## Cu$_6$Se$_4$TaTe$_4$V (F$\bar{4}$3m), temperature: 300
Boltzmann equation in PET-MAD, on a structure that the potential relaxed and DFT didn't results
Tr(κ$_L$)/3 at 300 K (BTE, ML interatomic potential): 5.22 W/(m K)
lattice thermal conductivity along the most conductive direction at 300 K from the Boltzmann transport equation with a machine-learned potential: 5.22 W/(m K)
smallest eigenvalue of κ$_{lat}$ (ML potential, phonon BTE, T = 300 K): 5.22 W/(m K)
ratio of maximum to minimum directional lattice thermal conductivity at 300 K from the Boltzmann transport equation with a machine learning interatomic potential: 1.00
average isotopically pure lattice thermal conductivity at 300 K (BTE, machine-learning potential): 5.29 W/(m K)
mean relative phonon linewidth at 300 K (BTE, machine-learning potential): 1.80 %

## CuGa$_3$Mg$_2$ (Pmm2)
PBEsol results
remark: without LO-TO splitting
highest-frequency Γ mode without LO–TO splitting: 249 1/cm